Cu2 I4 Mn1 (No. 111); r2SCAN+U+rVV10; Cu 3d orbital occupancy per atom: 9.9; occupied Cu 3d band centre relative to the VBM: -1.25 eV; Mn 3d orbital occupancy per atom: 5.2; occupied Mn 3d band centre relative to the VBM: -4.69 eV; I 5p orbital occupancy per atom: 5.5; occupied I 5p band centre relative to the VBM: -3.18 eV
Hf2 Sb1 Te2 (No. 11); r2SCAN+rVV10; Hf 5d orbital occupancy per atom: 3.0; barycentre of the filled part of the Hf 5d band referenced to the Fermi energy: -2.97 eV; Sb 5s orbital occupancy per atom: 1.6; barycentre of the filled part of the Sb 5s band referenced to the Fermi energy: -9.78 eV; Sb 5p orbital occupancy per atom: 3.7; barycentre of the filled part of the Sb 5p band referenced to the Fermi energy: -2.95 eV
Ge1 Se4 Sr2 (No. 4); r2SCAN+rVV10; Ge 4s orbital occupancy per atom: 1.3; occupied Ge 4s band centre relative to the VBM: -9.45 eV; Ge 4p orbital occupancy per atom: 2.3; Se 4p orbital occupancy per atom: 4.9; occupied Se 4p band centre relative to the VBM: -1.77 eV
Nb4NiC2 (Cmcm); r2SCAN; Nb 4d orbital occupancy per atom: 4.1; barycentre of the filled part of the Nb 4d band referenced to the Fermi energy: -3.06 eV; Ni 3d orbital occupancy per atom: 8.7; barycentre of the filled part of the Ni 3d band referenced to the Fermi energy: -2.46 eV; C 2p orbital occupancy per atom: 3.2; barycentre of the filled part of the C 2p band referenced to the Fermi energy: -4.33 eV
Ga1 O5 Sb1 Sr1 (No. 15); r2SCAN; Sb 5p orbital occupancy per atom: 1.1; occupied Sb 5p band centre relative to the VBM: -4.42 eV; O 2p orbital occupancy per atom: 5.1; occupied O 2p band centre relative to the VBM: -1.92 eV
Au1 Ba1 In1 Mg2 (No. 107); r2SCAN; Ba 5p orbital occupancy per atom: 6.0; barycentre of the filled part of the Ba 5p band referenced to the Fermi energy: -13.77 eV; Au 5d orbital occupancy per atom: 9.8; barycentre of the filled part of the Au 5d band referenced to the Fermi energy: -4.67 eV; In 5s orbital occupancy per atom: 1.7; barycentre of the filled part of the In 5s band referenced to the Fermi energy: -5.36 eV
C5H5N6NaO (P21/c); r2SCAN+rVV10; C 2p orbital occupancy per atom: 2.6; occupied C 2p band centre relative to the VBM: -5.12 eV; O 2p orbital occupancy per atom: 5.1; occupied O 2p band centre relative to the VBM: -3.23 eV; N 2p orbital occupancy per atom: 3.5; occupied N 2p band centre relative to the VBM: -3.40 eV
Li1 Mg4 O12 V3 (No. 122); r2SCAN; V 3d orbital occupancy per atom: 2.9; occupied V 3d band centre relative to the VBM: -3.06 eV; O 2p orbital occupancy per atom: 5.0; occupied O 2p band centre relative to the VBM: -1.96 eV
Se6 Ta1 V2 (No. 12); r2SCAN+rVV10; Ta 5d orbital occupancy per atom: 3.7; V 3d orbital occupancy per atom: 3.8; barycentre of the filled part of the V 3d band referenced to the Fermi energy: -2.15 eV; Se 4p orbital occupancy per atom: 4.4; barycentre of the filled part of the Se 4p band referenced to the Fermi energy: -3.15 eV
2H-NbTe2; r2SCAN+rVV10; Nb 4d orbital occupancy per atom: 4.3; barycentre of the filled part of the Nb 4d band referenced to the Fermi energy: -2.40 eV; Te 5s orbital occupancy per atom: 1.8; barycentre of the filled part of the Te 5s band referenced to the Fermi energy: -11.21 eV; Te 5p orbital occupancy per atom: 4.2; barycentre of the filled part of the Te 5p band referenced to the Fermi energy: -2.85 eV
La3 Rh8 Y1 (No. 160); r2SCAN; Rh 4d orbital occupancy per atom: 8.3; barycentre of the filled part of the Rh 4d band referenced to the Fermi energy: -2.37 eV
Ge1 O8 W1 Y2 (No. 82); r2SCAN; Y 4d orbital occupancy per atom: 1.1; occupied Y 4d band centre relative to the VBM: -3.00 eV; Ge 4s orbital occupancy per atom: 0.6; occupied Ge 4s band centre relative to the VBM: -6.25 eV; Ge 4p orbital occupancy per atom: 0.9; occupied Ge 4p band centre relative to the VBM: -3.36 eV
C6H16N6O6 (No. 14); r2SCAN+rVV10; C 2p orbital occupancy per atom: 2.1; occupied C 2p band centre relative to the VBM: -6.48 eV; H 1s orbital occupancy per atom: 0.5; occupied H 1s band centre relative to the VBM: -8.34 eV; O 2p orbital occupancy per atom: 4.8; occupied O 2p band centre relative to the VBM: -4.43 eV
Ba3Fe2IrO9 (P63mc); r2SCAN+U; O 2p orbital occupancy per atom: 5.1; occupied O 2p band centre relative to the VBM: -2.54 eV
Ce1 K2 La1 S4 (No. 10); r2SCAN+rVV10; K 3p orbital occupancy per atom: 6.0; occupied K 3p band centre relative to the VBM: -14.42 eV; La 5d orbital occupancy per atom: 1.7; La 4f orbital occupancy per atom: 0.2; occupied La 4f band centre relative to the VBM: -2.52 eV; Ce 5d orbital occupancy per atom: 1.7
Cd1 Fr1 Na1 Se2 (No. 119); r2SCAN+rVV10; Cd 4d orbital occupancy per atom: 10; occupied Cd 4d band centre relative to the VBM: -7.83 eV; Se 4p orbital occupancy per atom: 5.2; occupied Se 4p band centre relative to the VBM: -1.18 eV
Al8 Cu4 Si1 Y1 (No. 139); r2SCAN; Y 4d orbital occupancy per atom: 2.3; barycentre of the filled part of the Y 4d band referenced to the Fermi energy: -2.73 eV; Cu 3d orbital occupancy per atom: 9.7; barycentre of the filled part of the Cu 3d band referenced to the Fermi energy: -4.37 eV; Al 3p orbital occupancy per atom: 2.3; barycentre of the filled part of the Al 3p band referenced to the Fermi energy: -3.77 eV
C6 Fe1 Fr2 N6 Zn1 (No. 225); r2SCAN; N 2p orbital occupancy per atom: 3.8; occupied N 2p band centre relative to the VBM: -3.74 eV
LaCuAuSn2 (P4/nmm); r2SCAN; La 5d orbital occupancy per atom: 2.2; barycentre of the filled part of the La 5d band referenced to the Fermi energy: -2.39 eV; La 4f orbital occupancy per atom: 0.2; barycentre of the filled part of the La 4f band referenced to the Fermi energy: -1.60 eV; Cu 3d orbital occupancy per atom: 9.7; barycentre of the filled part of the Cu 3d band referenced to the Fermi energy: -3.55 eV
Au1 La1 Pd2 (No. 51); r2SCAN; La 5d orbital occupancy per atom: 2.0; barycentre of the filled part of the La 5d band referenced to the Fermi energy: -2.95 eV; La 4f orbital occupancy per atom: 0.2; barycentre of the filled part of the La 4f band referenced to the Fermi energy: -2.58 eV; Pd 4d orbital occupancy per atom: 9.3; barycentre of the filled part of the Pd 4d band referenced to the Fermi energy: -2.98 eV
Ce2 Li1 O6 Ti1 (No. 14); r2SCAN+U; O 2p orbital occupancy per atom: 4.8; occupied O 2p band centre relative to the VBM: -3.73 eV
Ga1 Rh1 Sc1 (No. 62); r2SCAN; Sc 3d orbital occupancy per atom: 1.7; barycentre of the filled part of the Sc 3d band referenced to the Fermi energy: -1.95 eV; Rh 4d orbital occupancy per atom: 8.4; barycentre of the filled part of the Rh 4d band referenced to the Fermi energy: -2.62 eV; Ga 4s orbital occupancy per atom: 1.2; barycentre of the filled part of the Ga 4s band referenced to the Fermi energy: -6.90 eV
Ca3 Cu1 In3 Sn2 (No. 189); r2SCAN; Sn 5s orbital occupancy per atom: 1.5; barycentre of the filled part of the Sn 5s band referenced to the Fermi energy: -7.39 eV; Sn 5p orbital occupancy per atom: 3.5; barycentre of the filled part of the Sn 5p band referenced to the Fermi energy: -2.13 eV
Be1 Zr1 (No. 63); r2SCAN; Zr 4d orbital occupancy per atom: 2.9; barycentre of the filled part of the Zr 4d band referenced to the Fermi energy: -1.41 eV
RbAg2CuTe2 (C2/m); r2SCAN+rVV10; Te 5s orbital occupancy per atom: 1.8; occupied Te 5s band centre relative to the VBM: -11.64 eV; Te 5p orbital occupancy per atom: 4.9; occupied Te 5p band centre relative to the VBM: -2.99 eV
In1 Ni4 Sb1 (No. 63); r2SCAN; Ni 3d orbital occupancy per atom: 8.9; barycentre of the filled part of the Ni 3d band referenced to the Fermi energy: -1.85 eV; In 5s orbital occupancy per atom: 1.3; barycentre of the filled part of the In 5s band referenced to the Fermi energy: -5.69 eV; In 5p orbital occupancy per atom: 2.2; barycentre of the filled part of the In 5p band referenced to the Fermi energy: -3.41 eV
Nb1 Ta2 Ti4 (No. 2); r2SCAN; Ti 3d orbital occupancy per atom: 2.9; barycentre of the filled part of the Ti 3d band referenced to the Fermi energy: -1.15 eV; Ta 5d orbital occupancy per atom: 4.1; barycentre of the filled part of the Ta 5d band referenced to the Fermi energy: -1.66 eV; Nb 4d orbital occupancy per atom: 4.5; barycentre of the filled part of the Nb 4d band referenced to the Fermi energy: -1.60 eV
MgTaNi2 (P4/mmm); r2SCAN; Ta 5d orbital occupancy per atom: 4.2; barycentre of the filled part of the Ta 5d band referenced to the Fermi energy: -2.72 eV; Ni 3d orbital occupancy per atom: 8.9; barycentre of the filled part of the Ni 3d band referenced to the Fermi energy: -2.15 eV
Ga1 Mg1 Mn1 Ru1 (No. 216); r2SCAN; Mn 3d orbital occupancy per atom: 5.6; barycentre of the filled part of the Mn 3d band referenced to the Fermi energy: -3.22 eV; Ru 4d orbital occupancy per atom: 7.8; barycentre of the filled part of the Ru 4d band referenced to the Fermi energy: -2.04 eV; Ga 4s orbital occupancy per atom: 1.3; barycentre of the filled part of the Ga 4s band referenced to the Fermi energy: -7.36 eV
Ga1 S1 Y3 (No. 11); r2SCAN+rVV10; Y 4d orbital occupancy per atom: 2.0; barycentre of the filled part of the Y 4d band referenced to the Fermi energy: -2.19 eV; Ga 4s orbital occupancy per atom: 1.2; barycentre of the filled part of the Ga 4s band referenced to the Fermi energy: -6.22 eV; Ga 4p orbital occupancy per atom: 2.6; barycentre of the filled part of the Ga 4p band referenced to the Fermi energy: -1.57 eV
Cu1 F6 Tl3 (No. 139); r2SCAN+U; Tl 6s orbital occupancy per atom: 1.6; occupied Tl 6s band centre relative to the VBM: -4.08 eV; Tl 6p orbital occupancy per atom: 0.5; occupied Tl 6p band centre relative to the VBM: -4.96 eV; Cu 3d orbital occupancy per atom: 9.1; occupied Cu 3d band centre relative to the VBM: -4.11 eV
Y2TaPt3Si4 (P-4m2); r2SCAN; Si 3p orbital occupancy per atom: 2.9; barycentre of the filled part of the Si 3p band referenced to the Fermi energy: -4.14 eV